Simulation summary

LaZrN$_{2}$I (Cmcm, #63); r2SCAN+rVV10; net magnetic moment μ 0.00 μB per atom
Cs2LiScI6 (P-3m1); HSE06; calculated direct band gap 3.27 eV
L12 MgAg$_{3}$, (001)-plane biaxial strain: -1.6%; WC; calculated band gap E$_{g}$ 0.00 eV
CsCl-type CoAl; r²SCAN; mean atomic volume 11.3 A^3/atom
Ti$_{2}$CO (R$\bar{3}$m, #166); r²SCAN; E$_{form}$ -1.96 eV atom⁻¹
Cs$_{2}$CdIBr$_{3}$ (Cc, #9); r2SCAN+rVV10; mean atomic volume 42.2 A^3/atom
Sr2AsF (Pmmn); r²SCAN; E$_{form}$ -2.40 eV atom⁻¹
CsAgAu$_{2}$S$_{2}$ (Cmcm, #63); r2SCAN+rVV10; calculated direct band gap 2.59 eV